{"compound": "rutile GeO2", "system": "Li_i migration, charge state +1", "method": "RPA+ on r²SCAN's orbitals", "remark": "In this method r2SCAN's two structures are level within 0.03 eV, so they probably aren't its own minimum and saddle, and its own barrier may be higher; this method missed its lab check", "Em along [0 0 1] [eV]": 0.00}
{"compound": "zincblende ZnTe", "system": "Ca_i migration, charge state +2", "method": "HSE06", "migration barrier in all three dimensions [eV]": 1.39}
{"compound": "zincblende ZnSe", "system": "aluminum–vacancy pair moving on the zinc sublattice, charge state -1", "method": "r²SCAN", "remark": "this method missed its lab check", "migration energy for three-dimensional diffusion [eV]": 1.54}
{"compound": "zircon-type HfSiO4", "system": "Au_i migration, charge state -1", "method": "HSE06", "Em along [0 0 1] [eV]": 0.52}
{"compound": "wurtzite AlN", "system": "Au_i migration, charge state -1", "method": "RPA+ on HSE06's orbitals", "remark": "this method missed its lab check", "migration energy barrier Em within the (0 0 1) plane [eV]": 0.55}
{"compound": "CaF2", "space_group": "Fm-3m", "system": "O migration by the interstitial mechanism, fluorite-type, charge -2", "method": "HSE06", "remark": "In r2SCAN a form with the displaced host atom further from the guest, or the host further rearranged, lies up to 0.1 eV below the lowest compact form", "migration barrier in all three dimensions [eV]": 1.51}
{"compound": "corundum-type Mg4Ta2O9", "system": "magnesium diffusion via vacancies, ion charge: 2, path: the easiest", "method": "r²SCAN on a learned potential's paths", "diffusion energy barrier [eV]": 1.23}
{"compound": "BiSbS3", "space_group": "Pnma", "system": "S_i migration, path: the easiest", "method": "HSE06 on a learned potential's paths", "diffusion energy barrier [eV]": 0.71}